Computed values

At the r2SCAN level, YbMnGe in #62 shows an energy above hull (E_hull) of 0.0 meV atom⁻¹, a cohesive energy of the solid of 3.67 eV atom⁻¹, a density of states at the Fermi level of 0.61 per eV per atom, a bare electronic specific heat coefficient γ of 4.32 mJ/(mol K²), a ρ of 8.31 g/cm³ and a formation energy with SOC of -0.640 eV atom⁻¹. At the r2SCAN level, HfZr2NiPd3As4 in #6 shows an energy above hull (E_hull) of 18 meV atom⁻¹, a cohesive energy of the solid of 5.08 eV atom⁻¹, a density of states at the Fermi level of 0.10 per eV per atom, a bare electronic specific heat coefficient γ of 2.6 mJ/(mol K²), a ρ of 8.86 g/cm³ and a formation energy with SOC of -0.878 eV atom⁻¹. At the r2SCAN level, Cs7Au5H2 in Immm shows an energy above hull (E_hull) of 54 meV atom⁻¹, a cohesive energy of the solid of 2.18 eV atom⁻¹, a density of states at the Fermi level of 0.47 per eV per atom, a bare electronic specific heat coefficient γ of 15.4 mJ/(mol K²), a ρ of 6.02 g/cm³ and a formation energy with SOC of -0.255 eV atom⁻¹. According to r2SCAN, TiWCr4 in #216 has an energy above hull (E_hull) of 162 meV atom⁻¹, a cohesive energy of the solid of 4.29 eV atom⁻¹, a density of states at the Fermi level of 0.88 per eV per atom, a bare electronic specific heat coefficient γ of 12.48 mJ/(mol K²), a ρ of 9.35 g/cm³ and a formation energy with SOC of 0.148 eV atom⁻¹.